First-principles data

r2SCAN+rVV10 predicts that beta-gallium(III) nitride has a zone-centre transverse optical phonon frequency of 552 cm^-1. When it is measured, the zone-centre TO phonon is 555 cm⁻¹ (zincblende, 298 K, Raman).